First-principles data

- cubic Sr2GaRuO6 (#225): r²SCAN with spin–orbit coupling O orbital moment for magnetization along the c axis 0.003 μ_B, orbital moment μL of O for spins parallel to the a axis 0.003 μ_B
- rhombohedral Y3CoNi8 (#166): r²SCAN with spin–orbit coupling Co orbital moment for magnetization along the c axis 0.072 μ_B, orbital moment μL of Co for spins parallel to the a axis 0.068 μ_B
- orthorhombic NbMnCoIr (#47): r²SCAN with spin–orbit coupling Nb orbital moment for magnetization along the c axis 0.007 μ_B, Co orbital moment for magnetization along the c axis 0.054 μ_B
- cubic Co2NbSn (#225): r²SCAN with spin–orbit coupling orbital moment μL of Co for spins parallel to the a axis 0.046 μ_B, orbital moment μL of Nb for spins parallel to the a axis -0.011 μ_B